{"compound": "HfAg2", "space_group": "P4/nmm", "system": "at 7.5 GPa", "method": "BLYP", "lowest optical-branch frequency at the BZ center (negative for an imaginary mode) [cm^-1]": 65.19}
{"compound": "Sr2CaSnTe2Se2", "space_group": "P2/m", "system": "+1.2% shear strain between [001] and [010]", "method": "r²SCAN", "lowest optical-branch frequency at the BZ center (negative for an imaginary mode) [cm^-1]": -44.14, "direction-averaged optical dielectric constant": 6.883, "n_avg (long-wavelength limit, mean over directions)": 2.624}
{"compound": "ordered Sn0.75Ge0.25O", "space_group": "Pm", "method": "r2SCAN+rVV10", "lowest optical-branch frequency at the BZ center (negative for an imaginary mode) [cm^-1]": 19.07}
{"compound": "Ga2BP3", "space_group": "Cmc21", "system": "uniaxial strain ε = +0.75% along [010]", "method": "PBEsol", "lowest optical-branch frequency at the BZ center (negative for an imaginary mode) [cm^-1]": 94.22, "direction-averaged optical dielectric constant": 10.99, "n_avg (long-wavelength limit, mean over directions)": 3.316}